DFT results

Sr2MgAg3Al4 (P-4m2) by r2SCAN -> electronic DOS at the Fermi energy 0.51 per eV per atom
hexagonal Mn3Ge (P63/mmc) by r2SCAN -> electronic DOS at the Fermi energy 0.59 per eV per atom
PdPt3Si2 (Pmc21) by r2SCAN -> electronic DOS at the Fermi energy 0.16 per eV per atom
MgZr4C2Bi (P-6m2) by r2SCAN -> electronic DOS at the Fermi energy 0.52 per eV per atom
Mg2Cu3Zn (R-3m) by r2SCAN -> electronic DOS at the Fermi energy 0.36 per eV per atom
Hf2Zr4Ti (C2/m) by r2SCAN -> electronic DOS at the Fermi energy 1.37 per eV per atom
FeCoNi6 (P4/mmm) by r2SCAN -> electronic DOS at the Fermi energy 0.91 per eV per atom
Pd13Au3 (Amm2) by r2SCAN -> electronic DOS at the Fermi energy 1.28 per eV per atom
Sc2Ta (C2/m) by r2SCAN -> electronic DOS at the Fermi energy 0.81 per eV per atom
Lu3Ni2Ge3 (Cmcm) by r2SCAN -> electronic DOS at the Fermi energy 0.29 per eV per atom
MgPt5Ge (P4/mmm) by r2SCAN -> electronic DOS at the Fermi energy 0.60 per eV per atom
MnNiSb6 (C2/m) by r2SCAN -> electronic DOS at the Fermi energy 0.44 per eV per atom
Mg4Pd3Ga (P4/mmm) by r2SCAN -> electronic DOS at the Fermi energy 0.31 per eV per atom
Y4C2Se (R-3m) by r²SCAN+rVV10 -> electronic DOS at the Fermi energy 0.38 per eV per atom
C40H24F4N2O8Ru2 (P-1) by r²SCAN+rVV10 -> electronic DOS at the Fermi energy 0.092 per eV per atom
Ca8Ir2Ag (Cm) by r2SCAN -> electronic DOS at the Fermi energy 0.49 per eV per atom